{"compound": "Cu2GaAlSe2S2", "space_group": "C2", "system": "(1 0 0) face", "method": "r2SCAN", "surface energy [J/m²]": 0.83}
{"compound": "CaAg10Al2", "space_group": "Immm", "system": "(0 1 1) face", "method": "r2SCAN", "surface energy [J/m²]": 0.92}
{"compound": "CsCo2As2", "space_group": "Amm2", "system": "(0 0 1) face, no spin", "method": "r2SCAN", "surface energy [J/m²]": 0.14}
{"compound": "Y2Au5F21", "space_group": "P2/c", "system": "(0 1 0) face, terminated by 2 F, with 2 F, Au, 2 F, Au2F4 and 2 F beneath", "method": "r2SCAN", "surface energy [J/m²]": 0.28}
{"compound": "Sr2Br3F13", "space_group": "P-1", "system": "(1 1 -1) face", "method": "r2SCAN", "remark": "perhaps lowered by a distortion", "surface energy [J/m²]": 0.15}
{"compound": "ReCr2O6", "space_group": "P42/mnm", "system": "(1 0 0) face, 9.0 Å film", "method": "r2SCAN", "surface energy [J/m²]": 1.69}
{"compound": "Ca5(BO3)3F", "space_group": "Cm", "system": "(001) surface", "method": "r2SCAN", "surface energy [J/m²]": 0.96}
{"compound": "Cd4Te3Se", "space_group": "P63mc", "system": "(10-10) face", "method": "r2SCAN", "surface energy [J/m²]": 0.24}
{"compound": "tetragonal Na3PS4", "system": "(1 0 1) face", "method": "r2SCAN+rVV10", "surface energy [J/m²]": 0.39}
{"compound": "Ti4Fe", "space_group": "I4/m", "system": "(1 1 0) face, 15.0 Å film", "method": "MACE-MPA-0 (machine-learned potential)", "surface energy [J/m²]": 1.82}
{"compound": "VMo", "space_group": "Pm-3m", "system": "(1 1 0) face, 10.7 Å film", "method": "r2SCAN+rVV10", "remark": "doubtful: it includes the strain energy of another functional's geometry", "surface energy [J/m²]": 3.18}
{"compound": "Ta4SnC2P", "space_group": "P-6m2", "system": "(11-20) surface, 6.5 Å film", "method": "r2SCAN", "surface energy [J/m²]": 2.34}
{"compound": "Nb4CoP", "space_group": "P4/mcc", "system": "(001) surface, ending in half a plane of CoP over 4 Nb", "method": "r2SCAN", "surface energy [J/m²]": 2.43}
{"compound": "CoGe2", "space_group": "Cmce", "system": "(2 1 0) face, no spin", "method": "r2SCAN", "surface energy [J/m²]": 1.21}
{"compound": "AgHg2BSe4", "space_group": "I-4", "system": "(1 0 2) face", "method": "r2SCAN+rVV10", "remark": "perhaps lowered by a distortion", "surface energy [J/m²]": 0.38}
{"compound": "BaMnF4", "space_group": "Cmc21", "system": "(0 8 1) face", "method": "r2SCAN+U", "surface energy [J/m²]": 0.52}
{"compound": "InSb3Se6", "space_group": "P21/m", "system": "(1 0 0) face", "method": "r2SCAN+rVV10", "surface energy [J/m²]": 0.18}
{"compound": "Pb2Mn2O7", "space_group": "Fd-3m", "system": "(1 1 1) face", "method": "r2SCAN", "surface energy [J/m²]": 0.68}
{"compound": "CuReO4", "space_group": "Cmcm", "system": "(001) surface", "method": "r2SCAN+U", "surface energy [J/m²]": 0.25}
{"compound": "Ga8SbAs7", "space_group": "F-43m", "system": "(3 3 1) face", "method": "r2SCAN", "remark": "may be polar", "surface energy [J/m²]": 0.86}
{"compound": "beta-GaSe", "system": "(0001) face", "method": "r2SCAN+rVV10", "surface energy [J/m²]": 0.13}
{"compound": "Pt5InP", "space_group": "P4/mmm", "system": "(0 0 1) face", "method": "r2SCAN", "surface energy [J/m²]": 1.40}
{"compound": "Y3CuAl3Si2", "space_group": "P-62m", "system": "(20-21) face", "method": "r2SCAN", "surface energy [J/m²]": 1.34}
{"compound": "Sb2TeS5", "space_group": "Cmcm", "system": "(1 0 0) face", "method": "r2SCAN+D4", "surface energy [J/m²]": 0.10}
{"compound": "CaYCuTe3", "space_group": "P21/m", "system": "(0 0 1) face, terminated by 2 Te, with Y beneath", "method": "r2SCAN+rVV10", "surface energy [J/m²]": 0.42}
{"compound": "Ag2HgSI2", "space_group": "Cmc21", "system": "(1 0 0) face, 13.6 Å film", "method": "PBEsol", "surface energy [J/m²]": 0.16}
{"compound": "Ba3Bi2O6", "space_group": "I4/mmm", "system": "(110) surface", "method": "r2SCAN", "remark": "perhaps lowered by a distortion", "surface energy [J/m²]": 0.36}
{"compound": "ScTi2N2", "space_group": "C2/m", "system": "(1 0 -1) face", "method": "r2SCAN", "surface energy [J/m²]": 1.65}
{"compound": "ScSbSe3", "space_group": "P21/m", "system": "(0 0 1) face", "method": "r2SCAN+D4", "surface energy [J/m²]": 0.11}
{"compound": "Sr2SiS4", "space_group": "P21", "system": "(1 0 -1) face", "method": "r2SCAN", "surface energy [J/m²]": 0.32}
{"compound": "Sc3GaO6", "space_group": "R-3", "system": "(0001) face", "method": "r2SCAN", "surface energy [J/m²]": 1.58}
{"compound": "Y3PdO", "space_group": "Cmcm", "system": "(0 1 0) face", "method": "r2SCAN", "surface energy [J/m²]": 1.04}